1. MnTe6O13 [R-3]: r²SCAN+U net magnetic moment 0.00 μB/formula unit
2. Cd2Al3O6 [I-43m]: r²SCAN net moment per formula unit 0.00 μB
3. Pb2HfRuO6 [P4/mmm]: r²SCAN (remark: another spin order may be lower) magnetic moment 2.04 μB/formula unit
4. Co2NiPt2 [Amm2]: r²SCAN (remark: another spin order may be lower) total magnetic moment 5.48 μB per formula unit